Calculated properties

| compound | symmetry | method | remark | highest optical phonon frequency at Γ [cm^-1] |
|---|---|---|---|---|
| ScRhSi | Pnma | DFT-r2SCAN | without LO-TO splitting | 384 |